{"formula": "ZrSnTe3", "sg": "Pnma", "xc": "DFT-HSE06", "total magnetic moment [μB per formula unit]": 0.00}
{"formula": "B2 ZrRu", "xc": "DFT-r2SCAN", "total magnetic moment [μB per formula unit]": 0.00}
{"formula": "Fe2O3", "sg": "Ia-3", "xc": "AM05", "remark": "other calculations of this phase find no net moment", "total magnetic moment [μB per formula unit]": 7.79}
{"formula": "Fe2Co3Ni3", "sg": "P4mm", "xc": "DFT-PBEsol", "remark": "another spin order may be lower", "total magnetic moment [μB per formula unit]": 11.77}